## monoclinic Rb$_{2}$NaPuCl$_{6}$ (space group #14)
r²SCAN+rVV10 results
formation enthalpy: -2.38 eV per atom

## trigonal SrCaPd$_{2}$P$_{2}$ (space group #164)
DFT-r2SCAN results
formation enthalpy: -1.12 eV per atom

## tetragonal Ba$_{2}$Pt$_{4}$Zn$_{3}$Ge (space group #115)
DFT-r2SCAN results
formation enthalpy: -0.72 eV per atom

## monoclinic LiB$_{4}$N$_{4}$ (space group #12)
r²SCAN+rVV10 results
formation enthalpy: -1.25 eV per atom

## orthorhombic BiSc$_{4}$Se$_{3}$ (space group #47)
DFT-r2SCAN results
formation enthalpy: -1.52 eV per atom

## rhombohedral Ti$_{4}$Ni$_{3}$Rh (space group #166)
DFT-r2SCAN results
formation enthalpy: -0.45 eV per atom

## tetragonal Mg$_{2}$TaPt$_{3}$ (space group #123)
DFT (LDA) results
remark: doubtful: it includes the strain energy of another functional's geometry
formation enthalpy: -0.79 eV per atom

## tetragonal Pt$_{6}$AlGe (space group #123)
DFT-r2SCAN results
formation enthalpy: -0.49 eV per atom

## hexagonal ordered Mg$_{0.25}$Cd$_{0.75}$B$_{2}$ (space group #191)
DFT-HSE06 results
formation enthalpy: 0.36 eV per atom

## C15 yttrium dialuminide
DFT-PBEsol results
formation enthalpy: -0.55 eV per atom
measured: formation enthalpy = -151 kJ/mol, or -0.523 eV/atom (298 K)

## tetragonal Pb$_{2}$SnZnTe$_{4}$ (space group #123)
DFT-r2SCAN results
formation enthalpy: -0.31 eV per atom

## triclinic CaMg$_{3}$As$_{2}$N$_{6}$ (space group #1)
DFT (LDA) results
remark: doubtful: it includes the strain energy of another functional's geometry
formation enthalpy: -0.92 eV per atom

## trigonal MgGeSe$_{2}$ (space group #164)
DFT-r2SCAN results
formation enthalpy: -0.73 eV per atom

## Co2Ti3Sb(PO4)6 (space group P1)
r²SCAN+U results
formation enthalpy: -2.49 eV per atom

## tetragonal La$_{5}$Y$_{4}$Mg (space group #123)
DFT-r2SCAN results
formation enthalpy: -0.01 eV per atom

## rhombohedral Be$_{3}$Zn$_{2}$S$_{3}$Se$_{2}$ (space group #160)
DFT-HSE06 results
remark: doubtful: it includes the strain energy of another functional's geometry
formation enthalpy: -0.93 eV per atom

## tetragonal LaMgAg$_{2}$Al (space group #119)
DFT-r2SCAN results
formation enthalpy: -0.28 eV per atom

## monoclinic TlGeBr$_{2}$Cl (space group #8)
r²SCAN+rVV10 results
formation enthalpy: -0.82 eV per atom

## orthorhombic cadmium gallate (CdGa$_{2}$O$_{4}$) (space group #62)
DFT-HSE06 results
formation enthalpy: -1.65 eV per atom
measured: CdGa2O4 (Fd-3m): formation enthalpy = -1355 kJ/mol (298 K)

## tetragonal Ag$_{2}$InGaSe$_{4}$ (space group #82)
r²SCAN+rVV10 results
formation enthalpy: -0.51 eV per atom

## triclinic Ag$_{2}$Al$_{2}$S$_{2}$TeSe (space group #1), P1 chemical order, 50% hetero-pairs
DFT-r2SCAN results
formation enthalpy: -0.56 eV per atom

## trigonal LiY$_{6}$Al$_{3}$S$_{14}$ (space group #143)
DFT-r2SCAN results
formation enthalpy: -2.00 eV per atom

## TiMnRhPb (space group F-43m)
RPA@r²SCAN results
formation enthalpy: -0.18 eV per atom

## triclinic Ti$_{2}$Te$_{3}$ (space group #2)
r²SCAN+rVV10 results
formation enthalpy: -0.87 eV per atom

## hexagonal PtAs (space group #194)
DFT-HSE06 results
remark: doubtful: it includes the strain energy of another functional's geometry
formation enthalpy: -0.34 eV per atom

## monoclinic TaAl (space group #11)
r²SCAN+rVV10+SOC results
formation enthalpy: -0.27 eV per atom
measured: TaAl (phase not stated): formation enthalpy = -19.2 kcal/mol (298 K)

## HgGa2TeSe3 (space group P1)
r²SCAN+rVV10 results
formation enthalpy: -0.53 eV per atom

## cubic ScZr$_{3}$O (space group #221)
DFT-r2SCAN results
formation enthalpy: -1.15 eV per atom

## monoclinic magnesium tetraphosphide (MgP$_{4}$) (space group #14)
r²SCAN+rVV10 results
formation enthalpy: -0.40 eV per atom

## ilmenite-type calcium metaplumbate
DFT-r2SCAN results
formation enthalpy: -1.96 eV per atom

## hexagonal Cs$_{3}$LaTe$_{2}$O$_{9}$ (space group #194)
DFT-r2SCAN results
formation enthalpy: -1.92 eV per atom

## HfZr2Ru2Pd2 (space group I4/mmm)
DFT-r2SCAN results
formation enthalpy: -0.76 eV per atom